{"compound": "EuCo2Al9", "space_group": "P6/mmm, No. 191", "method": "r²SCAN", "net moment [μB/formula unit]": 6.97}
{"compound": "Ta2Fe3Co", "space_group": "R-3m, No. 166", "method": "r²SCAN", "total magnetic moment per formula unit [Bohr magnetons]": 0.00}
{"compound": "Mg3Rh2Hg", "space_group": "C2/m", "method": "r²SCAN", "magnetic moment per formula unit [μB]": 0.00}
{"compound": "UPdSb", "space_group": "P63mc", "method": "r²SCAN", "remark": "the magnetic order is undecided", "magnetic moment [μB per formula unit]": 3.0}
{"compound": "CuPtAsS2", "space_group": "Cmc21", "method": "r2SCANh", "net magnetic moment [μB/formula unit]": 0.00}
{"compound": "Cs6CdCl8", "space_group": "Fm-3m", "method": "r2SCAN+rVV10", "magnetic moment [μB/formula unit]": 0.00}
{"compound": "BaPbSn", "space_group": "P3m1, No. 156", "method": "r²SCAN", "magnetic moment per formula unit [μB]": 0.00}
{"compound": "ZrBi", "space_group": "Cmcm, No. 63", "method": "r2SCAN+D4", "magnetic moment [μB/formula unit]": 0.00}
{"compound": "ScTiMn4", "space_group": "P4/mmm, No. 123", "method": "SOGGA", "remark": "another spin order may be lower", "total spin moment [μB/formula unit]": 1.48}
{"compound": "Na3CrMo2O6", "space_group": "C2/m", "method": "r²SCAN", "remark": "not the ground state", "total magnetic moment [μB per formula unit]": 3.0}
{"compound": "cubic MoC", "space_group": "Fm-3m, No. 225", "method": "GGA-PBE", "total magnetic moment per formula unit [μB]": 0.00}
{"compound": "Mg2VO4", "space_group": "C2/m, No. 12", "method": "optB86b-vdW+U", "remark": "another spin order may be lower", "net magnetic moment [μB/formula unit]": 1.00}
{"compound": "HfBrCl", "space_group": "R3m, No. 160", "method": "HSE06+D3", "total spin moment per formula unit [μB]": 0.00}
{"compound": "CuTiCl6", "space_group": "P-42_1m, No. 113", "method": "r2SCAN+U", "remark": "the magnetic order is undecided", "magnetic moment per formula unit [μB]": 1.00}
{"compound": "Sc3PtMn2", "space_group": "P4/mmm, No. 123", "method": "r²SCAN", "remark": "another spin order may be lower", "total magnetic moment per formula unit [μB]": 6.61}
{"compound": "CuMo3Te3I", "space_group": "P-1, No. 2", "method": "r2SCAN+D4", "total magnetic moment per formula unit [Bohr magnetons]": 0.00}
{"compound": "Li5GdBi3", "space_group": "R-3m, No. 166", "method": "GGA-PBE", "total spin moment [μB/formula unit]": 6.94}
{"compound": "Cs2PbO3", "space_group": "Cmcm, No. 63", "method": "r2SCAN+rVV10", "magnetic moment [μB/formula unit]": 0.00}
{"compound": "TiBe2B2", "space_group": "P-3m1, No. 164", "method": "r²SCAN", "total moment μ_tot [μB per formula unit]": 0.00}
{"compound": "NiPt", "space_group": "P3m1", "method": "r²SCAN", "magnetic moment [μB/formula unit]": 0.00}
{"compound": "Sr2CrReO6", "space_group": "I4/m, No. 87", "method": "r²SCAN", "total spin moment per formula unit [μB]": 1.0}
{"compound": "Co2Pt5Ni5", "space_group": "C2/m", "method": "r2SCAN+rVV10", "magnetic moment per formula unit [μB]": 10.05}
{"compound": "wolframite-type MnMoO4", "space_group": "P2/c", "method": "r2SCAN+U", "net magnetic moment [μB per formula unit]": 0.00}
{"compound": "Gd(NO3)(OH)2", "space_group": "P21", "method": "HSE06+D3", "remark": "in its own antiferromagnetic order", "magnetic moment [μB per formula unit]": 0.00}